DFT results

rhombohedral Mg2Pb3S3Se2 (R3m) by r2SCAN meta-GGA -> cell volume V (hexagonal axes) 723.6 Å³, number of formula units Z 3
rhombohedral Nb3O (R-3c) by r2SCAN meta-GGA -> unit cell volume (hexagonal axes) 357.1 Å³, number of formula units Z 6, volume per atom 14.88 Å³
orthorhombic V2GaB2 (Pmmn) by r2SCAN meta-GGA -> unit cell volume (Z = 2) 101.3 Å³, volume per atom 10.13 Å³
cubic Mg2PtGa (F-43m) by r2SCAN meta-GGA -> volume of the unit cell 256.6 Å³, number of atoms in the cell 16
LiNO3 (R-3c) by r2SCAN meta-GGA -> cell volume V (hexagonal axes, 30 atoms) 283.2 Å³
tetragonal MgSn2Sb2 (I41/amd) by r2SCAN+rVV10 -> conventional cell volume 690.4 Å³, number of atoms in the cell 20
Ba2Y2O5 (C2/m) by r2SCAN meta-GGA -> volume of the conventional unit cell (18 atoms) 313.0 Å³, volume per atom 17.39 Å³
monoclinic SnGe3 (C2/m) by DFT (PBEsol) -> cell volume V (16 atoms) 411.8 Å³, volume per atom 25.74 Å³